Calculated properties

At the DFT-PBEsol level, clinoenstatite-type magnesium metagermanate shows an E_form of -2.20 eV/atom. In the lab, MgGeO3 (phase not stated) shows a formation enthalpy of -1208.3 kJ/mol (298 K).
According to dielectric-dependent PBE0, InGaAs2 with an amorphous Al0.5P0.5O1.45N0.36 overlayer (remark: a learned potential made the glass; this method failed its lab check) has a calculated gate dielectric bandgap of 7.375 eV.